Computed values

We ran r2SCAN+rVV10 on AuCoIn2Li4 [R3m, no. 160] (remark: another spin order may be lower) and found that its total magnetic moment is 1.83 μB per formula unit. When LaMoN3 [P4mm, no. 99] is calculated with r2SCAN, the total magnetic moment is 0.00 μB per formula unit. When Fe3K5O6 [I-42d, no. 122] is calculated with r2SCAN (remark: another spin order may be lower), the total magnetic moment is 3.00 μB per formula unit. We ran r2SCAN on CuLa3Zn [Cmcm, no. 63] and found that its total magnetic moment is 0.00 μB per formula unit. We ran HSE06 on CrGe2O8V [Imm2, no. 44] (remark: another spin order may be lower) and found that its total magnetic moment is 3.0 μB per formula unit. When Ga2HfMg [P4/mmm, no. 123] is calculated with PBEsol, the total magnetic moment is 0.00 μB per formula unit. When NaAl(CO3)F2 [Imma] is calculated with r2SCAN, the total magnetic moment is 0.00 μB per formula unit. When TiMnCo4Pb2 [P4/nmm] is calculated with r2SCAN (remark: another spin order may be lower), the total magnetic moment is 7.26 μB per formula unit.